DFT results

Formula; Space group; Theory; Conventional cell volume (Z = 1) [Å³]
LaNb2Si2C; P4/mmm, #123; r2SCAN+rVV10; 106.0